Computed values

Task: estimate the r2SCAN result for cubic Hf₃ZrO (hafnium zirconium oxide) (No. 221).
Answer: density of states within about 0.2 eV of the Fermi level 0.648 states/eV per atom, Drude plasma energy (mean over directions) 4.710 eV and resistivity times mean free path, ρλ (mean over directions) 11.43 10⁻¹⁶ Ω m²

Q: What does r2SCAN give for tetragonal ScMo₂B₂ (scandium molybdenum boride) (No. 127)?
A: The nearest neighbours (B–B) is 1.83 Å, the nearest neighbours (Mo–B) is 2.36 Å and the nearest neighbours (Sc–B) is 2.49 Å.

Task: estimate the r2SCAN+rVV10 result for C15H13N3O5SZn (P-1).
Answer: theoretical band gap 2.74 eV

Task: estimate the r2SCAN result for hexagonal Sc-Co-Ga compound Sc₆CoGa₂ (No. 189).
Answer: site moments (Co) 1.00 μB and site moments (Ga) -0.08 μB

Q: What does r2SCAN+U give for trigonal CoRhAsO₆ (No. 163)?
A: The magnetisation is 0.63 T and the spin polarisation at Fermi level is -99 %.

Task: estimate the r2SCAN result for BaAl2Si2O8 (P-3).
Answer: distance to the next valence band 0.00 eV

Q: What does r2SCAN+rVV10 give for triclinic CdV₂O₂F₈ (No. 2)?
A: The electron mass (at 2° from a) is 17 m_e.

Task: estimate the r2SCAN result for monoclinic SrGa₂O₄ (strontium gallium oxide) (No. 4) (remark: signs depend on the cell's orientation).
Answer: piezoelectric stress coefficient (e34) 0.17 C/m² and piezoelectric stress coefficient (e36) -0.08 C/m²

Q: What does r2SCAN give for AgGaI4 (I-4)?
A: The bulk modulus is 8 GPa.

Q: What does r2SCAN give for orthorhombic La-Ag-Sn compound La₆Ag₅Sn (No. 71)?
A: The electrons per atom (filled shells, La 5d) is 2.2, the band centre from the Fermi level (filled shells, La 5d) is -1.82 eV, the electrons per atom (filled shells, La 4f) is 0.1, the band centre from the Fermi level (filled shells, La 4f) is -1.44 eV, the electrons per atom (filled shells, Ag 4d) is 9.7 and the band centre from the Fermi level (filled shells, Ag 4d) is -5.06 eV.

Task: estimate the r2SCAN+rVV10 result for NiSb(0001)/RuGe(100) (remark: this method failed a lab check: work of separation).
Answer: work of separation 3.16 J/m²

Task: estimate the r2SCAN + SOC result for Pb2AuI7 (P-1) (remark: The undoped crystal's own electrons and holes change the coefficient by 10 μV/K or more up to 10¹⁸ per cm³ at 600 K and up to 10¹⁹ at 900 K, and the second set's often at heavier doping and lower temperature too. Those values, of which some even have their sign reversed, hang on the gap, and on giving electrons and holes the same relaxation time. r2SCAN usually makes a gap too narrow. HSE06 gives these bands a gap of 1.29 eV).
Answer: undoped conductivity over relaxation time (best conducting, 600 K) 0.0087 ×10¹⁸ per Ω m s, undoped conductivity over relaxation time (best conducting, 900 K) 0.23 ×10¹⁸ per Ω m s, undoped conductivity over relaxation time (second, 600 K) 0.0012 ×10¹⁸ per Ω m s, undoped conductivity over relaxation time (second, 900 K) 0.029 ×10¹⁸ per Ω m s, undoped conductivity over relaxation time (third, 600 K) 0.00089 ×10¹⁸ per Ω m s and undoped conductivity over relaxation time (third, 900 K) 0.024 ×10¹⁸ per Ω m s